Calculated properties

HSE06+SOC run on CdNaSb [Pnma, No. 62], conduction electrons finished: maximum S²σ/τ at 300 K = 7.3 ×10¹⁰ W/(m K² s), maximum S²σ/τ at 600 K = 29 ×10¹⁰ W/(m K² s), maximum S²σ/τ at 900 K = 62 ×10¹⁰ W/(m K² s)
WC run on AuMgBa [P4/nmm, No. 129] (remark: doubtful: it relaxed to a cell whose proportions differ from the given one's by over 8%; without LO-TO splitting) finished: highest Γ-point phonon frequency = 252 cm⁻¹
HSE06 hybrid DFT run on Zn2PdBaSi [I4mm, No. 107], sheared by +3% between the [110] and [001] axes finished: lowest ω_opt(Γ) (< 0 if imaginary) = 83.24 cm⁻¹
HSE06 hybrid DFT run on PdTiSi [P63mc, No. 186] finished: calculated electronic band gap = 0.0 eV
WC run on La2Ru2Ga2C, (100) film, about 13 Å thick (on the ordered crystal's own axes), with In for the outermost Ga finished: density of states within about 0.2 eV of the Fermi energy = 0.631 states/eV per atom
r2SCAN meta-GGA run on Sn2Al2Ba [Pnma, No. 62] finished: principal EFG component V_zz at the Ba site = 2.13 ×10²¹ V/m², barium electric field gradient (EFG) asymmetry parameter = 0.85, Ba quadrupolar coupling constant C_Q (absolute value) = 12.2 MHz, highest NQR transition frequency for Ba = 6.77 MHz
HSE06 hybrid DFT run on HfSnSi2O8 [P2/m, No. 10], lattice parameters set to SnGeSi2O8 values finished: calculated minimum vertical band gap = 3.982 eV
r2SCAN+rVV10 run on BiBaSb [P3m1, No. 156] finished: Bi–Sb nearest-neighbor distance = 3.05 Å, Ba–Sb nearest-neighbor distance = 3.67 Å
r2SCAN meta-GGA run on Mg6Pd2Ag [P-3m1] finished: lightness in the CIE L*a*b* color space = 84, CIELAB a* = -5, CIELAB yellow-blue coordinate b* = -4, CIELAB chroma = 7
HSE06+SOC run on ThAl4C4 [I4/m] finished: intrinsic S at 300 K = -238 μV/K, intrinsic S at 600 K = -142 μV/K, intrinsic S at 900 K = -94 μV/K
r2SCAN meta-GGA run on Sn4Pd4Y3 [Immm, No. 71] finished: lightness in the CIE L*a*b* color space = 74, CIELAB a* = 3, CIELAB yellow-blue coordinate b* = -2, CIELAB chroma = 4
rVV10 run on AuClF [C2/c, No. 15] finished: atomic volume = 20 A^3/atom
r2SCAN meta-GGA run on TaHfN3 [Pnma, No. 62] finished: bulk modulus divided by modulus of rigidity = 2.14, longitudinal sound velocity v_L = 5.96 km/s, transverse sound velocity = 3.20 km/s, Debye velocity = 3.57 km/s, Debye temp. = 485 K, glass limit of κ_lat = 1.4 W/(m K)
r2SCAN meta-GGA run on Pt5BaGe3 [Cmcm, No. 63] finished: volume-normalized absorption cross section of a small nanosphere in water (400–700 nm) = 17 μm²/μm³, volume-normalized absorption cross section of a small nanosphere in water (700–1350 nm) = 5.5 μm²/μm³
HSE06 hybrid DFT run on Au3CsS2 [P-3m1, No. 164] finished: calculated minimum direct band gap = 2.70 eV, calculated fundamental gap including spin–orbit effects = 2.40 eV, calculated smallest direct gap including spin–orbit coupling (SOC) = 2.40 eV
r2SCAN meta-GGA run on ordered W0.5Mo0.5 [P-1, No. 2] finished: electronic density of states at the Fermi level N(E_F) = 0.44 per eV per atom